Computed values

HfMg4O12Ti2Zr [R3, No. 146] / r²SCAN / volume of the conventional unit cell (hexagonal axes): 645.5 Å³ / number of formula units Z: 3
BNa3S3 [P321, No. 150] / GGA-PBE / volume of the conventional unit cell (Z = 2): 305.6 Å³ / volume per atom: 21.83 Å³